First-principles data

Al₃GaN₂P₂ (Cm, monoclinic)
functional: PET-OMAD-S (machine-learned potential)
conventional cell volume (16 atoms): 239.8 Å³

B2 rhodium aluminide (Pm-3m, cubic)
functional: CHGNet 0.3.0 (machine-learned potential)
conventional cell volume: 27.14 Å³
number of atoms in the cell: 2

AsK₄Na₂P (P-6m2, hexagonal)
functional: r2SCAN meta-GGA
conventional cell volume: 250.2 Å³
number of atoms in the cell: 8

ZnC2N2S2 (C2/m)
functional: r2SCAN+rVV10
conventional cell volume (Z = 2): 235.1 Å³
volume per atom: 16.79 Å³

C₁₁H₈Cl₂N₂O₂ (P-1, triclinic)
functional: r2SCAN+rVV10
conventional cell volume (50 atoms): 541.5 Å³
volume per atom: 10.83 Å³

Cl₆TiZn (R-3, rhombohedral)
functional: DFT (PBEsol)
conventional cell volume (hexagonal axes, Z = 3): 508.5 Å³
volume per atom: 21.19 Å³

Ta₃W₄ (C2/m, monoclinic)
functional: MACE-MPA-0 (machine-learned potential)
conventional cell volume (Z = 2): 236.6 Å³
volume per atom: 16.90 Å³

AuCu₃In (Imma, orthorhombic)
functional: PET-MAD-S 1.6 (machine-learned potential)
conventional cell volume: 293.9 Å³
number of atoms in the cell: 20

NbP₄ (C2/c, monoclinic)
functional: DFT (PBEsol)
conventional cell volume: 340.4 Å³
number of atoms in the cell: 20

Ga₄NiRh₂Sr (R-3m, rhombohedral)
functional: r2SCAN meta-GGA
conventional cell volume (hexagonal axes, Z = 3): 418.6 Å³

AsSb₃Sc₄ (Pm-3m, cubic)
functional: PET-OMAD-S (machine-learned potential)
conventional cell volume: 186.9 Å³
number of formula units Z: 1
volume per atom: 23.36 Å³

CuGaPt₂ (Fm-3m, cubic)
functional: DFT (PBE)
conventional cell volume: 229.9 Å³
number of formula units Z: 4